Computed values

| crystal | symmetry | case | theory | remark | magnetic moment per atom [μB per atom] |
|---|---|---|---|---|---|
| CuSiSO2 | Pmc21 | - | PBEsol+D3(BJ) | - | 0.1 |
| Cu1 Np1 O1 Sb1 | P4/nmm, no. 129 | - | HSE06 | - | 0.9 |
| Ag1 Ba8 N8 O16 Ta7 | P4mm, no. 99 | - | r2SCAN | - | 0.1 |
| Ca5VO6 | C2/m | +2% uniaxial strain along [010] | vdW-DF-C09 | not the ground state | 0.2 |